{"formula": "ScAgTe2", "sg": "P-42_1m, tetragonal", "xc": "PBEsol", "unit cell volume (Z = 2) [Å³]": 203.1, "volume per atom [Å³]": 25.39}
{"formula": "TaNbMoP3", "sg": "P-6, hexagonal", "xc": "PBE+rVV10L", "unit-cell volume (6 atoms) [Å³]": 92.22}